First-principles data

Compound & Symmetry & Functional & Result \\
\hline
intermetallic Ni3Pd4 & C2/m & r2SCAN & unit cell volume 186.2 Å³; number of atoms in the cell 14 \\
ordered Sn0.25Ge0.125Si0.625 & Cm & SevenNet-0 (machine-learned potential) & volume of the unit cell 382.4 Å³; number of atoms in the cell 16 \\
C14H8N2O8 & P-1 & r²SCAN+rVV10 & unit cell volume (Z = 1) 309.8 Å³; volume per atom 9.680 Å³ \\
intermetallic YPt3Ga4 & P4/mmm & PBEsol & volume of the unit cell (Z = 1) 143.2 Å³; volume per atom 17.90 Å³ \\
CaCoO3 & P-1 & r²SCAN+U & unit cell volume (Z = 2) 113.3 Å³ \\
chalcopyrite AISe & - & PBEsol & cell volume V (Z = 4) 437.0 Å³; volume per atom 27.31 Å³ \\
intermetallic Ag6In & C2/m & PBEsol & cell volume (14 atoms) 241.8 Å³ \\
beta-cadmium diphosphide & P43212 & r²SCAN-L & unit cell volume 564.2 Å³; number of atoms in the cell 24 \\
Pd2In3 & P-3m1 & rVV10 & volume of the unit cell 105.9 Å³; number of atoms in the cell 5; volume per atom 21.18 Å³ \\
Sr2AgCuO4 (strontium silver copper oxide) & C2/m & MACE-MPA-0 (machine-learned potential) & cell volume 245.3 Å³; number of formula units Z 2 \\
intermetallic Mg2Au & P-62m & r2SCAN & unit cell volume (9 atoms) 176.2 Å³ \\
ThB2O5 & P3121 & r2SCAN & unit cell volume 237.1 Å³; number of formula units Z 3 \\
La2Pd2Ge (lanthanum palladium germanide) & Immm & r2SCAN & cell volume V 227.4 Å³; number of formula units Z 2 \\
AgK2Fr3SbP & R3m & r2SCAN & unit cell volume (hexagonal axes) 959.4 Å³; number of atoms in the cell 24 \\
ZnAgPS3O & P1 & r2SCAN & unit cell volume (Z = 1) 142.1 Å³ \\
AgCaTeCl & R-3m & rev-vdW-DF2 & cell volume (hexagonal axes, 24 atoms) 630.5 Å³ \\
MoTl2O2S2 & C2/c & PBEsol & cell volume (28 atoms) 652.4 Å³; volume per atom 23.30 Å³ \\
GaGe3C3N & Pm & PBEsol & conventional cell volume 94.17 Å³; number of atoms in the cell 8; volume per atom 11.77 Å³ \\
intermetallic MgAg2Ga & Fm-3m & r2SCAN & volume of the unit cell (16 atoms) 271.8 Å³; volume per atom 16.99 Å³ \\
InSbO2 & R-3m & PET-OMAD-S (machine-learned potential) & volume of the conventional unit cell (hexagonal axes, 12 atoms) 199.4 Å³ \\
strontium superoxide (SrO4) & P2/m & r²SCAN+D3(BJ) & cell volume 73.16 Å³; number of atoms in the cell 5 \\
ordered Mg0.25Hg0.75S & P-43m & r²SCAN+rVV10 & unit cell volume 198.2 Å³; number of atoms in the cell 8 \\
intermetallic IrPt7 & Fm-3m & r2SCAN & unit-cell volume (Z = 4) 484.9 Å³ \\
Ca2LaNbO6 (calcium lanthanum niobium oxide) & C2/m & AM05 & volume of the unit cell (20 atoms) 283.5 Å³; volume per atom 14.17 Å³ \\